{"formula": "NbN(100) [Fm3̄m]/Cu(100) [Fm3̄m], coincidence cell 3", "xc": "r2SCAN+rVV10", "work of separation W_sep [J/m²]": 2.17, "d_min (film–substrate) [Å]": 2.18, "contact potential difference V_CPD [eV]": -1.84}
{"formula": "sodalite-type LaB₃C₃", "xc": "HSE", "calculated band gap [eV]": 1.27}
{"formula": "Pd₂NbGa", "sg": "P4/mmm", "xc": "r²SCAN", "Ga 4p PDOS per atom integrated over occupied states": 2.2, "barycentre of the filled part of the Ga 4p band referenced to the Fermi energy [eV]": -4.57}
{"formula": "La₆YSe₈", "sg": "Fm3̄m", "xc": "r2SCAN+rVV10", "volume [Å^3/atom]": 29.4}
{"formula": "K₂InPuF₈", "sg": "I4̄m2", "xc": "r²SCAN", "volume [Å^3/atom]": 15.2}
{"formula": "BiRuO5", "sg": "P1", "xc": "r2SCAN+rVV10", "mass density [g/cm3]": 5.87, "energy above the convex hull of competing phases [meV per atom]": 159, "E_coh [eV per atom]": 4.28}
{"formula": "Sr8In2Al", "sg": "Immm", "xc": "r²SCAN", "volume-normalized absorption cross section of a small nanosphere in water (400–700 nm) [μm²/μm³]": 29, "volume-normalized absorption cross section of a small nanosphere in water (700–1350 nm) [μm²/μm³]": 6.0}
{"formula": "C₉H₆N₆", "sg": "P1̄", "xc": "r2SCAN+rVV10", "C45 [GPa]": 4.6, "C46 [GPa]": -1.2, "C56 [GPa]": -2.0}
{"formula": "NpH₂Br₈", "sg": "C2/m", "xc": "HSE", "calculated band gap [eV]": 1.66}
{"formula": "Sr-hardystonite (Sr₂ZnSi₂O₇)", "xc": "r²SCAN", "VB1–VB2 splitting [eV]": 0.14}
{"formula": "ScCu₆Ga₆", "sg": "Immm", "xc": "r²SCAN", "average QTAIM atomic volume of Sc [Å3]": 11.7, "average QTAIM atomic volume of Cu [Å3]": 12.8, "average QTAIM atomic volume of Ga [Å3]": 15.3}
{"formula": "Gd(BF₄)₃", "sg": "P6₃/m", "xc": "r²SCAN", "electron density-of-states effective mass [m_e]": 42, "conduction band effective density of states Nc at room temperature [cm^-3]": 6.9e+21, "separation between the lowest conduction band and the next one of the same spin [eV]": 0.00, "energy of the opposite-spin conduction band minimum above the CBM [eV]": 3.01, "effective hole mass for density of states calculations [m_e]": 41, "effective DOS Nv (T = 300 K) [cm^-3]": 6.5e+21}
{"formula": "Li4CoSiO6", "sg": "C2", "xc": "r2SCAN+U", "convex hull distance ΔE_hull [meV per atom]": 32, "mass density [g/cm3]": 3.76}
{"formula": "Sc₅Sb₄Te", "sg": "Immm", "xc": "r2SCAN+rVV10", "Sc 3d PDOS per atom integrated over occupied states": 1.8, "barycentre of the filled part of the Sc 3d band referenced to the Fermi energy [eV]": -2.65, "Sb 5s PDOS per atom integrated over occupied states": 1.6, "barycentre of the filled part of the Sb 5s band referenced to the Fermi energy [eV]": -9.75, "Sb 5p PDOS per atom integrated over occupied states": 4.0, "barycentre of the filled part of the Sb 5p band referenced to the Fermi energy [eV]": -2.88}
{"formula": "Y₃InGa", "sg": "Fmm2", "xc": "r²SCAN", "convex hull distance ΔE_hull [meV per atom]": 0.0, "E_coh [eV per atom]": 4.16, "mass density [g/cm3]": 5.57}
{"formula": "Th₃AsN₃", "sg": "R3̄", "xc": "HSE", "calculated min. direct gap [eV]": 1.09}